Simulation summary

r2SCAN predicts that cubic FeGe has a real dielectric function ε1(633 nm) of 11 and an ε2 at 633 nm of 22.

r2SCAN predicts that CaIr₃B₂ in P6/mmm has a real dielectric function ε1(633 nm) of 12 and an ε2 at 633 nm of 12.

r2SCAN gives MnRh₄Al₃ in I4/mmm a real dielectric function ε1(633 nm) of 2.5 and an ε2 at 633 nm of 18.

r2SCAN predicts that BaCu₂Ga in P6₃/mmc has a real dielectric function ε1(633 nm) of -6.1 and an ε2 at 633 nm of 14.

r2SCAN gives Sc2MgPt2 in Immm a real dielectric function ε1(633 nm) of -1.8 and an ε2 at 633 nm of 14.

r2SCAN predicts that Y₂AsSe in R3̄m has a real dielectric function ε1(633 nm) of 2.9 and an ε2 at 633 nm of 0.97.

r2SCAN predicts that WIrZn in P4/nmm has a real dielectric function ε1(633 nm) of 12 and an ε2 at 633 nm of 27.

r2SCAN gives Mg₃Rh₂AuIn₃ in P6̄2m a real dielectric function ε1(633 nm) of -1.9 and an ε2 at 633 nm of 16.

r2SCAN predicts that MgAg₆Ga₂ in C2/m has a real dielectric function ε1(633 nm) of -15 and an ε2 at 633 nm of 13.

r2SCAN predicts that Fe3Co2 in P4/mmm has a real dielectric function ε1(633 nm) of -0.36 and an ε2 at 633 nm of 19.

r2SCAN gives Sr₂Rh₃Ge₅ in Ibam a real dielectric function ε1(633 nm) of -0.80 and an ε2 at 633 nm of 16.

r2SCAN+rVV10 predicts that La₄BiTe₃ in R3̄m has a real dielectric function ε1(633 nm) of 4.4 and an ε2 at 633 nm of 5.5.